Compound, Symmetry, Method, Result
LiCd2(SeO3)2(OH), P21/c, r²SCAN shifted to the HSE06 gap, index of refraction for b-polarized light (589 nm) 1.85; refractive index at 589 nm at 25° to the c axis 1.86; RI at 589 nm (vibration direction 24° from a) 1.91
RbTlHg2Se4, #23, r²SCAN+rVV10 shifted to the HSE06 gap, na(589 nm) 3.37; index of refraction for b-polarized light (589 nm) 3.07; refractive index at 589 nm for light polarized along c 2.67
K2Ac2RhO7, #167, r²SCAN shifted to the HSE06 gap, index of refraction at 589 nm for light polarized perpendicular to the c-axis 2.56; refractive index at 589 nm for light polarized along c 3.10
KPbYCl6, #163, r²SCAN shifted to the HSE06 gap+SOC, index of refraction at 589 nm for light polarized perpendicular to the c-axis 1.84; refractive index at 589 nm for light polarized along c 1.78
CsTlSiF6, #149, r²SCAN shifted to the HSE06 gap, index of refraction at 589 nm for light polarized perpendicular to the c-axis 1.50; refractive index at 589 nm for light polarized along c 1.49
Li6BiP, #166, r²SCAN shifted to the HSE06 gap+SOC, index of refraction at 589 nm for light polarized perpendicular to the c-axis 3.43; refractive index at 589 nm for light polarized along c 3.44
YO(NO3), #39, r²SCAN+rVV10 shifted to the HSE06 gap, na(589 nm) 1.85; index of refraction for b-polarized light (589 nm) 1.88; refractive index at 589 nm for light polarized along c 1.76
Fr2K2OI2, #139, r²SCAN+rVV10 shifted to the HSE06 gap, index of refraction at 589 nm for light polarized perpendicular to the c-axis 1.79; refractive index at 589 nm for light polarized along c 1.96